- strontium tin titanium oxide Sr2SnTiO6 (P4/mmm, #123): DFT-PBEsol conventional cell volume 125.9 Å³, number of formula units Z 1